crystal & symmetry & functional & remark & total spin moment [μB per formula unit] \\
\hline
BaAgF4 & Cmc21 & r2SCAN & - & 0.00 \\
ZrNi2Cd3 & Fd-3m & r2SCAN & - & 0.00 \\
Cl$_{19}$LiNb$_6$ & Pmma & r2SCAN+rVV10 & - & 0.00 \\
LaTe$_3$ (lanthanum tritelluride) & Cmcm & rev-vdW-DF2 & - & 0.00 \\
I$_6$Mg$_2$Pb & P$\bar{3}$1m & r2SCAN+rVV10 & - & 0.00 \\
K$_2$Se$_3$Sn & Cmce & r2SCAN+rVV10 & - & 0.00 \\
AsFe$_3$H & R$\bar{3}$m & r2SCAN & - & 0.28 \\
alpha-BFO & - & revTPSS & in its own antiferromagnetic order & 0.00 \\
BaMgMnO$_4$ & I4mm & HSE06 & - & 0.00 \\
Co$_3$Hf & R$\bar{3}$m & r2SCAN & - & 3.69 \\
BiLiSnTe$_3$ & P3m1 & r2SCAN+rVV10 & - & 0.00 \\
PbI$_2$ (lead diiodide) & Pmma & r2SCAN+rVV10 & - & 0.00 \\
GaNiSi$_5$Y$_2$ & Amm2 & r2SCAN & - & 0.00 \\
NaO$_{12}$P$_3$Sn$_4$ & R3c & r2SCAN+rVV10 & - & 0.00 \\
ZrGeO4 & I41/amd & PBE & - & 0.00 \\
MoNb$_3$Te$_2$ & P4mm & rev-vdW-DF2 & - & 0.00 \\
K3As7 & Cmc21 & r2SCAN & - & 0.00 \\
AlO$_6$Ti$_2$V & R3 & r2SCAN & - & 0.00 \\
Y5CuS4 & C2/m & HSE06 & - & 0.00 \\
NNi$_9$ & Cmmm & r2SCAN & the magnetic order is undecided & 6.0 \\
Sc2ZnSi2 & P4/mbm & PBE & - & 0.00 \\
CrCs$_2$Te$_2$ & Ibam & r2SCAN & - & 4.0 \\
GdMgTl & P6$_3$mc & r2SCAN & - & 0.00 \\
IrRh$_2$ & Cmcm & r2SCAN & - & 0.00 \\
Cl$_2$F$_2$Nb & Immm & r2SCAN+rVV10 & - & 0.00 \\
AsC$_4$Th$_3$ & I$\bar{4}$2m & r2SCAN+rVV10 & - & 0.00 \\
InRh$_3$S$_6$ & I4$_1$/amd & r2SCAN+rVV10 & - & 0.00 \\
CsSnI3 & P4/mbm & r2SCAN+rVV10 & - & 0.00 \\
SrGdRh4 & F-43m & r2SCAN & the magnetic order is undecided & 6.93 \\
CoFeCrO4 & Imma & r2SCAN+U & - & 1.00 \\
F$_8$HfMn$_2$ & C2/m & r2SCAN+U & - & 0.00 \\
NaSr4SiS4 & C2 & r2SCAN & - & 0.00 \\